DFT results

When ordered Mg0.25Cd0.25Zn0.5S (space group Cm) is calculated with GGA-PBEsol, the ΔE_f is -0.92 eV/atom.

When ordered Hf2.5Ti0.5Ru2 (space group P4/mmm) is calculated with r²SCAN, the ⟨V_Bader⟩(Hf) is 14.6 Å³, the ⟨V_Bader⟩(Ti) is 15.8 Å³ and the ⟨V_Bader⟩(Ru) is 21.4 Å³.

When sodium octafluorotantalate (Na3TaF8) (space group C2/c) (-2% biaxial strain in the (100) plane) is calculated with PET-OMat-S+D3(BJ) (machine-learned potential), the elastic strain energy is 2.438 meV per atom and the mean in-plane stress (negative in compression) is -1.636 GPa.

When Gd on GaN(10-10) is calculated with r²SCAN with HSE06 band edges (remark: this method failed its lab check; 4f levels left out), the n-type Schottky barrier height is 0.82 eV and the p-type Schottky barrier height is 2.34 eV.